Calculated properties

LiZnCr(PO4)2 (P3) was studied in r2SCAN+U, where its density equals 3.57 g/cm³.